## Ba2YbCu4O8 (space group Cmmm)
r2SCAN meta-GGA results
cell volume V: 399.6 Å³
number of atoms in the cell: 30

## Ga2Ru3Mg3B (space group P-62m, #189)
r2SCAN meta-GGA results
unit cell volume: 124.7 Å³
number of atoms in the cell: 9
volume per atom: 13.86 Å³

## Cs2CaZnAs2 (space group P-4m2)
DFT (PBEsol) results
unit cell volume (6 atoms): 186.1 Å³

## NbTaMgO6 (space group P-42_1m, #113)
DFT (PBEsol) results
cell volume: 204.7 Å³
number of atoms in the cell: 18

## ZnMgSi2N4 (space group Pc, #7)
PET-OMAD-S (machine-learned potential) results
cell volume: 167.4 Å³
number of atoms in the cell: 16

## CsRb3Pd2Bi2As2 (space group Amm2)
SevenNet-l3i5 (machine-learned potential) results
volume of the unit cell: 753.1 Å³
number of formula units Z: 2

## Ni3Cu (space group Pm-3m, #221)
DFT (PBE) results
volume of the conventional unit cell: 44.49 Å³
number of atoms in the cell: 4
volume per atom: 11.12 Å³

## FeCo4NiPd2 (space group Cm)
PET-OMat-S (machine-learned potential) results
unit-cell volume: 392.0 Å³
number of formula units Z: 4